compound  space group  case  theory  E_f(V_O) at EF = E_VBM + Eg/2 in the O-poor limit [eV]
perovskite YGaO3  Pnma  O vacancy  the study of a defect (r2SCAN, against HSE06's band edges)  0.97